Simulation summary

DFT (LDA) predicts that Ti3S3Se2Te in P3m1 has a density of states within about 0.2 eV of the Fermi level of 0.690 states/eV per atom.